Calculated properties

When NpPb$_{2}$Tl$_{2}$O$_{6}$ (C2/m) is calculated with r2SCAN+U, the energy above the convex hull is 71 meV per atom and the D$_{calc}$ is 8.62 g/cm³.
We ran r2SCAN on CeRb$_{2}$Cs$_{3}$F$_{9}$ (P$\bar{3}$m1) and found that its energy above the convex hull is 59 meV per atom, its cohesive energy (E$_{coh}$) is 4.30 eV per atom and its D$_{calc}$ is 3.85 g/cm³.
We ran r2SCAN+rVV10 on UCs$_{4}$S$_{5}$ (I4) and found that its energy above the convex hull is 53 meV per atom, its cohesive energy (E$_{coh}$) is 3.91 eV per atom, its D$_{calc}$ is 4.32 g/cm³ and its formation energy E$_{f}$ calculated with spin–orbit coupling (SOC) is -1.480 eV per atom.
When Sn$_{5}$S$_{2}$Br$_{6}$ (C2/m) is calculated with r2SCAN+rVV10, the energy above the convex hull is 12 meV per atom, the cohesive energy (E$_{coh}$) is 3.22 eV per atom, the D$_{calc}$ is 4.90 g/cm³ and the formation energy E$_{f}$ calculated with spin–orbit coupling (SOC) is -0.713 eV per atom.
When Mg$_{3}$Cs$_{4}$F$_{10}$ (Cmce) is calculated with r2SCAN, the energy above the convex hull is 0.0 meV per atom, the cohesive energy (E$_{coh}$) is 4.42 eV per atom and the D$_{calc}$ is 4.34 g/cm³.
When Ta$_{2}$SrRb$_{2}$O$_{7}$ (I4/mmm) is calculated with r2SCAN, the energy above the convex hull is 0.0 meV per atom, the cohesive energy (E$_{coh}$) is 6.24 eV per atom, the D$_{calc}$ is 6.74 g/cm³ and the formation energy E$_{f}$ calculated with spin–orbit coupling (SOC) is -2.980 eV per atom.
We ran r2SCAN+U on K2Np3O8(TeO3)2 (P-1) and found that its energy above the convex hull is 0.0 meV per atom and its D$_{calc}$ is 5.94 g/cm³.
When Ba2MgSeO6 (Fm-3m) is calculated with r2SCAN, the energy above the convex hull is 36 meV per atom, the cohesive energy (E$_{coh}$) is 4.77 eV per atom and the D$_{calc}$ is 6.22 g/cm³.